DFT results

rock-salt CdO was studied in DFT-LDA, where its cell volume equals 100.5 Å³ and its number of formula units Z equals 4.